RbFeCl3 (C2/c) | r²SCAN+U | mean phonon frequency (Rb): 51 cm-1 | mean phonon frequency (Fe): 157 cm-1 | mean phonon frequency (Cl): 152 cm-1
intermetallic V2Mn (No. 139) | r2SCAN (remark: The state that began with all its spins parallel has lost its moments, and lies 1.8 meV per spin above this order in r2SCAN, which is far less than parallel spins do in the model. So its spins don't follow the model, and none of these values can be relied on) | mean spins with what they induce (V): 0.84 μB | mean spins with what they induce (Mn): 1.12 μB